Simulation summary

r²SCAN+rVV10 predicts that Ag(111) on Cu2O(111) (cuprite structure) has an interfacial distance of 1.94 Å.
r²SCAN+rVV10 gives KCl(110) with a Co(0001) overlayer an interfacial distance of 2.62 Å.
r²SCAN+rVV10 predicts that Co(0001) on TiO2-ended BaTiO3(001) (cubic perovskite structure) has an interfacial distance of 1.91 Å.
r²SCAN+rVV10 gives Ti-terminated PbTiO3(100) with an Ag(111) overlayer an interfacial distance of 2.45 Å.
r²SCAN+rVV10 gives MgSiN2(100) with a Cd(0001) overlayer an interfacial distance of 2.64 Å.
r²SCAN+rVV10 gives β-gallia-structured Al2O3(100) with an Ag(111) overlayer an interfacial distance of 2.89 Å.
r²SCAN+rVV10 gives TiN(001) on BeAl2O4(100) (olivine structure) an interfacial distance of 2.06 Å.
r²SCAN+rVV10 predicts that MgTiO3(10−14) with a CuZn(110) overlayer has an interfacial distance of 1.57 Å.
r²SCAN+rVV10 predicts that RuAl(110) on ZrO2(111) (baddeleyite structure) has an interfacial distance of 2.00 Å.
r²SCAN+rVV10 gives Mg-terminated KMgF3(001) with an Ir(111) overlayer an interfacial distance of 2.71 Å.
r²SCAN+rVV10 gives TiO2-terminated SrTiO3(001) with a Mo(110) overlayer an interfacial distance of 1.87 Å.
r²SCAN+rVV10 predicts that Zn(0001) on TiO2-ended BaTiO3(001) (cubic perovskite structure) has an interfacial distance of 2.41 Å.